Computed values

With r2SCAN with spin–orbit coupling, we obtain for electrons in the conduction band of triclinic Se2S [P1] a peak τ-scaled power factor σS²/τ at 300 K of 8.4 ×10¹⁰ W/(m K² s), a peak τ-scaled power factor σS²/τ at 600 K of 19 ×10¹⁰ W/(m K² s) and a peak τ-scaled power factor σS²/τ at 900 K of 31 ×10¹⁰ W/(m K² s).
Calculations on electrons in the conduction band of orthorhombic Cs2Te5 [Cmcm] with HSE06 with spin–orbit coupling yield a peak τ-scaled power factor σS²/τ at 300 K of 12 ×10¹⁰ W/(m K² s), a peak τ-scaled power factor σS²/τ at 600 K of 34 ×10¹⁰ W/(m K² s) and a peak τ-scaled power factor σS²/τ at 900 K of 54 ×10¹⁰ W/(m K² s).
Calculations on electrons in the conduction band of zincblende ZnPo with HSE06 with spin–orbit coupling yield a peak τ-scaled power factor σS²/τ at 300 K of 0.55 ×10¹⁰ W/(m K² s), a peak τ-scaled power factor σS²/τ at 600 K of 1.7 ×10¹⁰ W/(m K² s) and a peak τ-scaled power factor σS²/τ at 900 K of 3.9 ×10¹⁰ W/(m K² s).
Calculations on electrons in the conduction band of stannite Cu2CdSiTe4 with r2SCAN with spin–orbit coupling (remark: The undoped crystal's own electrons and holes change the coefficient by 10 μV/K or more up to 10¹⁹ per cm³ at 900 K, and the second set's often at heavier doping and lower temperature too. Those values hang on the gap, and on giving electrons and holes the same relaxation time. r2SCAN usually makes a gap too narrow. HSE06 gives these bands a gap of 1.10 eV) yield a peak τ-scaled power factor σS²/τ at 300 K of 5.1 ×10¹⁰ W/(m K² s), a peak τ-scaled power factor σS²/τ at 600 K of 14 ×10¹⁰ W/(m K² s) and a peak τ-scaled power factor σS²/τ at 900 K of 24 ×10¹⁰ W/(m K² s).
Calculations on holes in Al2TeS2 [I41md] with HSE06 with spin–orbit coupling yield a peak τ-scaled power factor σS²/τ at 300 K of 14 ×10¹⁰ W/(m K² s), a peak τ-scaled power factor σS²/τ at 600 K of 18 ×10¹⁰ W/(m K² s) and a peak τ-scaled power factor σS²/τ at 900 K of 20 ×10¹⁰ W/(m K² s).
With r2SCAN with spin–orbit coupling, we obtain for electrons in the conduction band of orthorhombic AgPtAsS2 [Cmc21] (remark: The undoped crystal's own electrons and holes change the coefficient by 10 μV/K or more up to 10¹⁸ per cm³ at 300 K, up to 10¹⁹ at 600 K and up to 10²⁰ at 900 K, and the second set's often at heavier doping and lower temperature too. Those values hang on the gap, and on giving electrons and holes the same relaxation time. r2SCAN usually makes a gap too narrow. HSE06 gives these bands a gap of 0.69 eV) a peak relaxation-time-normalized power factor at 300 K with S at least 100 μV K⁻¹ in absolute value of 11 ×10¹⁰ W/(m K² s).
Calculations on holes in Sr4RhNbO8 [Cmmm] with HSE06 with spin–orbit coupling yield a peak τ-scaled power factor σS²/τ at 300 K of 12 ×10¹⁰ W/(m K² s), a peak τ-scaled power factor σS²/τ at 600 K of 17 ×10¹⁰ W/(m K² s) and a peak τ-scaled power factor σS²/τ at 900 K of 19 ×10¹⁰ W/(m K² s).
Calculations on holes in Ba3Ga2O6 [I4/mmm] with HSE06 with spin–orbit coupling yield a peak relaxation-time-normalized power factor at 300 K with S at least 100 μV K⁻¹ in absolute value of 10 ×10¹⁰ W/(m K² s).
With r2SCAN with spin–orbit coupling, we obtain for electrons in the conduction band of monoclinic CaInNbO5 [C2/c] a peak relaxation-time-normalized power factor at 600 K with S at least 100 μV K⁻¹ in absolute value of 8.6 ×10¹⁰ W/(m K² s).
With HSE06 with spin–orbit coupling, we obtain for holes in BaSrZnP2 [Cmc21] a peak τ-scaled power factor σS²/τ at 300 K of 9.1 ×10¹⁰ W/(m K² s), a peak τ-scaled power factor σS²/τ at 600 K of 25 ×10¹⁰ W/(m K² s) and a peak τ-scaled power factor σS²/τ at 900 K of 40 ×10¹⁰ W/(m K² s).
With r2SCAN with spin–orbit coupling, we obtain for p-type conduction in monoclinic Ba2CaWO6 [C2/m] a peak τ-scaled power factor σS²/τ at 300 K of 34 ×10¹⁰ W/(m K² s), a peak τ-scaled power factor σS²/τ at 600 K of 47 ×10¹⁰ W/(m K² s) and a peak τ-scaled power factor σS²/τ at 900 K of 51 ×10¹⁰ W/(m K² s).
With r2SCAN with spin–orbit coupling, we obtain for electrons in BaAl2Te2Se2 [Cccm] a peak relaxation-time-normalized power factor at 300 K with S at least 100 μV K⁻¹ in absolute value of 2.7 ×10¹⁰ W/(m K² s), a peak relaxation-time-normalized power factor at 600 K with S at least 100 μV K⁻¹ in absolute value of 8.0 ×10¹⁰ W/(m K² s) and a peak relaxation-time-normalized power factor at 900 K with S at least 100 μV K⁻¹ in absolute value of 22 ×10¹⁰ W/(m K² s).
Calculations on electrons in AgBi2Se3Cl [P21/m] with HSE06 with spin–orbit coupling yield a peak relaxation-time-normalized power factor at 300 K with S at least 100 μV K⁻¹ in absolute value of 6.9 ×10¹⁰ W/(m K² s).
Calculations on p-type conduction in tetragonal ZnBeS2 [P-4m2] with HSE06 with spin–orbit coupling yield a peak τ-scaled power factor σS²/τ at 300 K of 9.7 ×10¹⁰ W/(m K² s), a peak τ-scaled power factor σS²/τ at 600 K of 34 ×10¹⁰ W/(m K² s) and a peak τ-scaled power factor σS²/τ at 900 K of 69 ×10¹⁰ W/(m K² s).
Calculations on p-type conduction in pyrite-type GeN2 with r2SCAN with spin–orbit coupling yield a peak τ-scaled power factor σS²/τ at 300 K of 21 ×10¹⁰ W/(m K² s), a peak τ-scaled power factor σS²/τ at 600 K of 53 ×10¹⁰ W/(m K² s) and a peak τ-scaled power factor σS²/τ at 900 K of 91 ×10¹⁰ W/(m K² s).
With r2SCAN with spin–orbit coupling, we obtain for electrons in the conduction band of monoclinic ordered Hg0.5Cd0.5Te [Cm] (remark: The undoped crystal's own electrons and holes change the coefficient by 10 μV/K or more up to 10¹⁸ per cm³ at 600 K and up to 10¹⁸ at 900 K, and the second set's often at heavier doping and lower temperature too. Those values hang on the gap, and on giving electrons and holes the same relaxation time. r2SCAN usually makes a gap too narrow. HSE06 gives these bands a gap of 0.45 eV) a peak relaxation-time-normalized power factor at 600 K with S at least 100 μV K⁻¹ in absolute value of 1.7 ×10¹⁰ W/(m K² s) and a peak relaxation-time-normalized power factor at 900 K with S at least 100 μV K⁻¹ in absolute value of 3.5 ×10¹⁰ W/(m K² s).